r2SCAN+rVV10 run on Tl2PbCeSe4 (P2/m) finished: energy above hull = 14 meV/atom, cohesive energy = 3.92 eV/atom, density = 7.40 g/cm³, formation energy with spin-orbit coupling = -0.988 eV/atom
r2SCAN run on Sc2NiPt3 (Cmmm) finished: states at the Fermi level = 0.34 per eV per atom
r2SCAN+rVV10 run on orthorhombic Sb2Se3(100)/orthorhombic BaB2Se6(001) junction finished: work of separation = 0.212 J/m², shortest distance across = 3.48 Å, interface dipole = -0.0167 eV
r2SCAN+rVV10 run on KPdPS4 (I4/mcm) finished: field gradient Vzz (S) = 15.3 ×10²¹ V/m², field gradient's asymmetry (S) = 0.91, quadrupole coupling size (S) = 25.8 MHz, highest NQR line (S) = 14.6 MHz
r2SCAN run on IrGa3 (P42/mnm) (remark: has imaginary modes; may be too low, without LO-TO splitting) finished: highest phonon frequency = 319 cm-1
r2SCAN run on Rb2KEuF6 (P21/c) finished: field gradient Vzz (Rb) = -2.82 ×10²¹ V/m², field gradient's asymmetry (Rb) = 0.70, quadrupole coupling size (Rb) = 9.10 MHz, highest NQR line (Rb) = 4.91 MHz, field gradient Vzz (K) = -0.64 ×10²¹ V/m², field gradient's asymmetry (K) = 0.36
r2SCAN+rVV10 with HSE06 band edges run on 1L-BiI3/1L-WSi2N4 finished: electron barrier from the lower sheet into the upper = -1.70 eV
r2SCAN run on SrNi4O8 (R-3m) finished: volume = 12.7 Å³/atom